compound, space group, theory, highest infrared-active longitudinal optical mode frequency [cm-1], observed
BiCrO3, #62, r2SCAN+U and HSE06, 652, -
Gd3BiO7, #63, r2SCAN and HSE06, 673, -
delta-Ho2S3, -, r²SCAN, 354, -
Rb2RhF6, P-3m1, r2SCAN and HSE06, 631, -
La4O4S3, #38, r²SCAN, 522, -
double perovskite NiMnIn2O6, -, r2SCAN+U and PBEsol+U, 677, -
ZnMnSnO4, #91, r2SCAN+U and HSE06, 657, -
CsYZnSe3, Cmcm, r2SCAN and r2SCAN+rVV10, 250, -
perovskite CsCaH3, Pm-3m, r²SCAN, 1121, -
BaSrAuBi, #216, r2SCAN and r2SCAN+rVV10, 115, -
CsMnBr3, #194, r2SCAN+U+rVV10 and HSE06, 216, -
K2PtSe2, Immm, r2SCAN and r2SCAN+rVV10, 233, -
Al2TiCl8, #15, r2SCAN+U+rVV10 and HSE06, 572, -
C8H22Al2F2N2O8P2, P-1, r2SCAN and r2SCAN+rVV10, 3147, -
MoO3, #2, r²SCAN, 1012, -
KLuS2, R-3m, r²SCAN, 303, -
BiTaF8, #11, r2SCAN and r2SCAN+rVV10, 727, -
B3 AlP, -, r²SCAN, 500, zone-centre LO phonon = 62 meV (listed as maximum phonon energy)
HfS2, #227, r²SCAN, 318, -
Ag2HgSiTe3Se, #8, r2SCAN and r2SCAN+rVV10, 421, -
Tl3VSe4, #217, r2SCAN and r2SCAN+rVV10, 381, -
BaMgCo2F8, #2, r2SCAN+U and HSE06, 559, -
CaSb4Te7, #164, r2SCAN and r2SCAN+rVV10, 228, -
BiWSbO6, C2, r²SCAN, 1005, -
Bi2O2S, P-3m1, r²SCAN, 491, -
PtSnSe, Pca21, r²SCAN, 218, -
ZnWN2, #194, r²SCAN, 720, -
orthorhombic perovskite PbZrO3, #55, r²SCAN, 753, -
CsK2PdF5, #127, r²SCAN, 570, -
BaGeTe2, C2/c, r2SCAN and r2SCAN+rVV10, 177, -
SrRuO4, #88, PBEsol+U, 819, -
MgV2O6, #38, r²SCAN, 1106, -